1. orthorhombic LiNi₂SnF₉ (space group Cccm, No. 66): PBE+U volume of the conventional unit cell 606.3 Å³, number of atoms in the cell 52
2. rhombohedral RaF₄ (space group R-3m, No. 166): r²SCAN unit-cell volume (hexagonal axes) 226.1 Å³, number of formula units Z 3
3. trigonal Ta₃W₂Ru (space group P3m1, No. 156): LDA conventional cell volume (6 atoms) 94.79 Å³, volume per atom 15.80 Å³
4. alpha-Sn (space group Fd-3m, No. 227): GFN1-xTB (tight binding) unit cell volume 275.5 Å³, number of atoms in the cell 8
5. monoclinic CdBiS₂Br (space group C2/m, No. 12): rMS-RPBEl unit cell volume (Z = 4) 537.4 Å³
6. triclinic Al₄In₂N₅As (space group P1, No. 1): r²SCAN unit cell volume 161.7 Å³, number of atoms in the cell 12
7. tetragonal Sr₂Cd₂SiGe (space group P4mm, No. 99): mBEEF unit cell volume 157.4 Å³, number of atoms in the cell 6, volume per atom 26.24 Å³
8. monoclinic Cd₄Hg₂S₃Te₂Se (space group Cm, No. 8): GGA-PBEsol unit cell volume 681.9 Å³, number of formula units Z 2